Formula; Symmetry; Case; Method; Electronic specific heat coefficient C_el/T [mJ/(mol K²)]
intermetallic Mg₂Ni₂Ga₃; #12; -; PBEsol+DMFT; 5.152
manganese copper sulfide (MnCu₄S₅); #82; (001) biaxial strain, ε = -2%; PBEsol+DMFT; 22.08
intermetallic Pt₅Ni₄Co; #123; applied [110]–[001] shear of +1.8%; PBEsol+DMFT; 82.92
intermetallic Pd₃In; #221; uniaxially strained by +1.6% along [111]; PBEsol+DMFT; 4.748
NiGe3S4; Pmmm; -; PBEsol+DMFT; 18.576
Co7Ag; Cm; -; PBEsol+DMFT; 145.44
intermetallic Sc₂FeCo₃; #166; (0001) biaxial strain, ε = +1.6%; PBEsol+DMFT; 52.254
tantalum vanadium tin selenide (Ta₂VSnSe₈); #156; -; PBEsol+DMFT; 25.40